compound; space group; system; theory; remark; result
PtPdSi; No. 216; -; WC; doubtful: the run may have ended in a false, metastable or unconverged electronic or spin state; "electronic DOS in a window of about ±0.2 eV centered on the Fermi energy 1.155 states/eV per atom; average vF 3.458 10⁵ m/s"
Th4GeTe4; No. 12; -; r2SCAN+rVV10; -; "thorium 6d occupation number per atom 2.8; thorium 5f occupation number per atom 0.5; EF-referenced center of mass of the occupied Th 5f partial DOS -1.99 eV; germanium 4s occupation number per atom 1.2; EF-referenced center of mass of the occupied Ge 4s partial DOS -8.38 eV; germanium 4p occupation number per atom 2.8"
C8H14ClGaN6S2; P-1; Cl vacancy; DD-RSH-CAM; -; "(+1/0) charge transition level above the VBM 1.87 eV; (+1/0) charge transition level below the CBM 1.66 eV; (0/-1) charge transition level above the VBM 3.37 eV; (0/-1) charge transition level below the CBM 0.16 eV"
Pmc21 ScAlN2(110) [wurtzite (10-10)] on P3221 SiO2(01-11); -; -; r2SCAN+rVV10; -; "work of separation W_sep 2.01 J/m2; smallest cross-interface atomic separation 1.70 Å; interface dipole Δ -0.82 eV"